First-principles data

DFT-r2SCAN gives an Ag_Mo center in hexagonal MoTe2 (substitution level 1/8) (remark: doubtful: the moment doesn't fit the electron count, so bands are partly filled on this k-mesh) a calculated electronic gap between occupied and empty levels of 0.000 eV.
TASK predicts that Si substituting for Ga (site 3 of 3) in Ga7AlAs8 in R3 (1 in 14) has a calculated electronic gap between occupied and empty levels of 0.000 eV.
LDA+U predicts that triclinic VLi3OF5 in #1 has a calculated electronic gap between occupied and empty levels of 2.336 eV.
DD-r²SCANH predicts that an Ir_Mo center in monoclinic MoBaO4 in #15 (substitution level 1/4) has a calculated electronic gap between occupied and empty levels of 3.160 eV, a total magnetization of the cell of 1 Bohr magnetons and a largest local magnetic moment (spin contribution) of 0.487 Bohr magnetons.